DFT results

SrCa2LaAu4 (R-3m, #166), (01-12) surface, top layer 2 Ca, then 2 Au by DFT-r2SCAN -> work function 2.64 eV
GdSbI6 (R3, #146) by r2SCAN+rVV10 -> barrier to sliding 1.27 meV/Å², barrier to sliding, at the harder gap if there are two 1.27 meV/Å²
ScTiNi14 (P4/mmm, #123) by DFT-r2SCAN -> computed band gap 0.00 eV
disilicon dinitride oxide (Si2ON2) (Cmc2_1, #36), iron replacing silicon, in the growth that favours it most by r2SCAN with HSE06 band edges -> formation energy with Fermi level at valence band top (charge +2) 3.11 eV, formation energy with Fermi level at valence band top (charge +1) 3.08 eV, formation energy with Fermi level at valence band top (charge 0) 3.91 eV, formation energy with Fermi level at valence band top (charge -1) 5.63 eV, formation energy with Fermi level at valence band top (charge -2) 10.62 eV
PdPt2B (Cmcm, #63) by DFT-r2SCAN -> shear modulus 50.8 GPa, Young's modulus 142 GPa, Poisson ratio 0.40, density 15.8 g/cm³, hydrostatic bulk modulus 227 GPa, universal anisotropy index 4.3
cubic Cu(100) on cubic Ca3PN(100), fit 3 by r2SCAN+rVV10 -> shortest distance across 2.30 Å, interface dipole 1.44 eV
Li2ZnGaAlS5 (C2), P on S's site by the study of a defect (r2SCAN+rVV10, against HSE06's band edges, with one trapped carrier's self-interaction removed) -> defect's formation energy in mid-gap, under the growth that favours it 0.64 eV
Zr4Pt2Pd2Al3Ga (Imm2, #44) by DFT-r2SCAN -> volume 17.2 Å³/atom
Cs3GdP2S8 (P2_1, #4) by r2SCAN+rVV10 -> electrons per atom (filled shells, S 3p) 4.7, band centre from the valence band top (filled shells, S 3p) -2.18 eV
LaIrP (P2_13, #198) by DFT-r2SCAN -> elastic constant (C11) 164 GPa, elastic constant (C12) 121 GPa, elastic constant (C44) 41.7 GPa
CaBi4S7 (Cm) by DFT-r2SCAN -> refractive indices for light polarised (at θ = 34° from z and φ = 0° from x) 2.933, refractive indices for light polarised (at θ = 56° from z and φ = 180° from x) 3.203, refractive indices for light polarised (along b) 3.391
Sr5Sb3O (I4/mcm, #140) by r2SCAN+rVV10 -> bulk over shear modulus 1.34, longitudinal sound speed 3.97 km/s, transverse sound speed 2.43 km/s, mean sound speed 2.68 km/s, Debye temperature 252 K, minimum lattice thermal conductivity 0.49 W/(m K)